compound  space group  case  method  remark  result
NbNi2  -  (001)-oriented film, around 11 Å in thickness, indices relative to the ordered structure's axes, outermost Nb exchanged for W  PBEsol  -  average nearest-neighbor distance 2.496 Å; distance between the outermost atomic planes 8.599 Å; nearest-neighbor distance between a substituted site and the rest of the film 2.469 Å
G-phase Zr6Co7Al16  -  (110) facet, Zr2Co3Al8-terminated, with 2 Al beneath  r2SCAN  -  workfunction 4.4 eV
Zn(H2PO4)2·2H2O  P21/c, No. 14  -  HSE06  -  calculated energy gap 7.0 eV
Pb2Te3  C2/c, No. 15  p-type carriers  HSE06 + spin-orbit coupling  -  Seebeck coefficient (1e+18 cm⁻³ doping, 900 K) 3 μV K⁻¹; Seebeck coefficient (1e+19 cm⁻³ doping, 900 K) 162 μV K⁻¹; Seebeck coefficient (1e+20 cm⁻³ doping, 900 K) 261 μV K⁻¹; Seebeck coefficient (1e+21 cm⁻³ doping, 900 K) 97 μV K⁻¹
Zr3TiIn  Cmcm, No. 63  -  r2SCAN  -  D(EF) 0.95 per eV per atom
BaAg2CrS4  I222, No. 23  -  r2SCAN  -  300 K effective density of valence-band states NV 8.3e+18 cm⁻³; E(VB) − E(VB−1) in the spin channel of the valence-band maximum 1.42 eV; energy offset to the valence-band maximum of the other spin channel 0.01 eV
interstitial fluorine atom at the interface of SiO2 grown on (001)-oriented Si0.75Ge0.25  -  1.66×10¹⁴ cm⁻²  r2SCAN  another sort of site lies lower; includes band bending; a lone dopant may differ; an idealized interface; this method failed its lab check  electron potential energy step due to the dopant, SiO2 side minus Si0.75Ge0.25 side 0.22 eV
Li3NiCr3S8  R-3m, No. 166  -  r2SCAN  -  energy above hull (E_hull) 48 meV per atom; cohesive energy per atom 3.98 eV per atom; theoretical density 3.31 g cm⁻³